Computed values

Ti8N5 (No. 115), partner: sapphire(0001)
functional: a learned potential, on a structure that it relaxed and DFT didn't
adhesion energy per unit area on α-Al2O3(0001) from a machine-learned interatomic potential (MLIP-optimized geometry, no DFT optimization): 2.14 J/m²
MLIP wetting ratio on sapphire(0001) (MLIP-relaxed structure, no DFT relaxation): 0.38